Calculated properties

r²SCAN+rVV10 with HSE06 band edges run on P63/mmc LiO(10-10) on F-43m AlAs(110) finished: valence band offset of LiO with respect to AlAs = 0.388 eV, conduction band offset of LiO with respect to AlAs = 2.77 eV